Computed values

C6H8O4Zn in P-1 | r²SCAN+rVV10 | occupation n_2p per O atom 4.8 | VBM-referenced center of mass of the occupied O 2p partial DOS -3.03 eV
Y2Ag3AuAl4 in P-4m2 | r2SCAN meta-GGA | interband part of Im ε(ω) at a photon energy of 0.5 eV 54 | interband part of Im ε(ω) at a photon energy of 0.75 eV 36 | interband part of Im ε(ω) at a photon energy of 1 eV 26 | interband part of Im ε(ω) at a photon energy of 1.25 eV 20 | interband part of Im ε(ω) at a photon energy of 1.5 eV 17 | interband part of Im ε(ω) at a photon energy of 2 eV 7.3
CaRuIrAs<sub>2</sub> in I-4m2 | r2SCAN meta-GGA | average partial charge on calcium by Bader partitioning 1.47 e | average partial charge on ruthenium by Bader partitioning -0.18 e | average partial charge on iridium by Bader partitioning -0.69 e | average partial charge on arsenic by Bader partitioning -0.30 e
Ag<sub>3</sub>SbS<sub>4</sub> in I-42m | r2SCAN meta-GGA | calculated direct gap E<sub>g</sub>^dir 0.50 eV
La2Pd3AgSn4 in P-4m2 | r2SCAN meta-GGA | DOS(E<sub>F</sub>) 0.44 per eV per atom
LiMg<sub>3</sub>Rh<sub>2</sub> in P-3m1 | r2SCAN meta-GGA | Mg–Rh nearest-neighbor distance 2.63 Å | Li–Mg nearest-neighbor distance 2.72 Å
C<sub>6</sub>H<sub>16</sub>Cl<sub>2</sub>CuN<sub>8</sub>O<sub>2</sub>S<sub>2</sub> in P2<sub>1</sub>/c | r²SCAN+rVV10 | μ<sub>0M</sub> 0.031 T
Ca<sub>2</sub>Pd<sub>2</sub>Sn in Immm | r2SCAN meta-GGA | perceptual lightness L* 78 | CIELAB red-green coordinate a* 2 | b* coordinate in CIELAB colour space 8 | C*<sub>ab</sub> 8
SbSeI in Pnma | r²SCAN+rVV10 | elastic stiffness C44 17.7 GPa | elastic stiffness C55 8.4 GPa | elastic stiffness C66 6.8 GPa
TbCu₄Al₈ in #139 | r2SCAN meta-GGA | reflectivity at 450 nm 66 % | reflectivity at 550 nm 64 % | reflectivity at 633 nm 63 % | reflectivity at 650 nm 63 %
BiIn<sub>2</sub>TaO<sub>8</sub> in Cmmm, at 600 K | r2SCAN meta-GGA | third-order anharmonic force in classically sampled thermal configurations as a percent of the harmonic force 21 | percentage contribution of four-phonon processes to the scattering of heat-carrying phonons 19 | percentage contribution of tunneling to thermal conductivity 11
RhPt<sub>2</sub>Ge<sub>4</sub> in R-3m | r2SCAN meta-GGA | ρλ product along the least favorable axis 20.2 ×10⁻¹⁶ Ω m²
RbVF4 in Cmmm | r²SCAN+U | calculated bandgap energy 1.72 eV
Sr<sub>3</sub>CaO<sub>4</sub> in Cmmm, at 300 K | r2SCAN meta-GGA | 50% quantile of the κ<sub>L</sub>-weighted phonon frequency distribution 61 cm^-1 | 90% quantile of the κ<sub>L</sub>-weighted phonon frequency distribution 158 cm^-1
Ti<sub>4</sub>RuFe<sub>3</sub> in I4/mmm, I4/mmm order with 42% unlike pairs | DFT (PBEsol) | formation enthalpy -0.53 eV per atom
K<sub>6</sub>InTe<sub>4</sub>Cl in P6<sub>3</sub>mc | r²SCAN+rVV10 | r.m.s. amplitude of thermal vibration of Cl along the c-axis at T = 298 K 0.156 Å | Cl RMS displacement ⊥ c at 298 K 0.162 Å